CsGaHP₃O₁₀ (space group C2, #5) / DFT-r2SCAN / average Bader volume of Cs 37.5 Å³ / average Bader volume of Ga 6.7 Å³ / average Bader volume of H 1.1 Å³ / average Bader volume of P 2.9 Å³ / average Bader volume of O 16.5 Å³
YAg₄Al₂(110) surface (space group I4/mmm, #139) / DFT-r2SCAN / surface energy 1.05 J/m²